CaCoNiSi2 (I-4m2), neutral nickel on the silicon site (NiSi), supercell size: 25 atoms | GGA-PBEsol | mean density of states in a window of roughly ±0.4 eV centred on EF: 0.666 states/eV per atom
MnCo2Ga4 (P4/mmm), neutral Mn-on-Co antisite (8-fold site), 28-atom cell | r²SCAN (remark: doubtful) | mean density of states in a window of roughly ±0.4 eV centred on EF: 0.467 states/eV per atom | max. atomic spin moment ms: 3.313 μB
BiRu3O6 (R3) | rMS-RPBEl | mean density of states in a window of roughly ±0.4 eV centred on EF: 0.628 states/eV per atom
CrTe2 (Pa-3) | HSE | mean density of states in a window of roughly ±0.4 eV centred on EF: 0.346 states/eV per atom | spin polarisation of the electronic states near the Fermi level: 78.45 % | max. atomic spin moment ms: 4.022 μB
LaCo4Al (P-6m2), zinc replacing aluminum (ZnAl), site fraction 1/6 | r²SCAN | mean density of states in a window of roughly ±0.4 eV centred on EF: 0.908 states/eV per atom | spin polarisation of the electronic states near the Fermi level: -53.26 % | total magnetic moment per cell: 31.24 μB | max. atomic spin moment ms: 1.820 μB
Sc4PSe2S (P2/m), neutral missing scandium atom (VSc) (next to 2 P, 1 S and 3 Se), supercell size: 32 atoms | r2SCAN+rVV10 | mean density of states in a window of roughly ±0.4 eV centred on EF: 0.401 states/eV per atom
MnBiSbO6 (P312) | r²SCAN | mean density of states in a window of roughly ±0.4 eV centred on EF: 0.132 states/eV per atom | spin polarisation of the electronic states near the Fermi level: 93.66 % | ω_max(Γ) of the simulation cell: 617.5 cm-1 | max. atomic spin moment ms: 4.417 μB
Sr3CuSn3 (P-1) | GGA-PBEsol | mean density of states in a window of roughly ±0.4 eV centred on EF: 0.373 states/eV per atom
Pt2Ge (P31m) | r2SCAN+SOC | mean density of states in a window of roughly ±0.4 eV centred on EF: 0.218 states/eV per atom
V2HfWS8 (Pmm2) | r²SCAN | mean density of states in a window of roughly ±0.4 eV centred on EF: 0.343 states/eV per atom | spin polarisation of the electronic states near the Fermi level: 25.79 % | max. atomic spin moment ms: 0.975 μB
V7Ir (I4/mmm), neutral vanadium on the iridium site, supercell size: 32 atoms | r²SCAN | mean density of states in a window of roughly ±0.4 eV centred on EF: 1.147 states/eV per atom
HfZrTi2As2 (Cmcm) | vdW-DF-cx | mean density of states in a window of roughly ±0.4 eV centred on EF: 0.598 states/eV per atom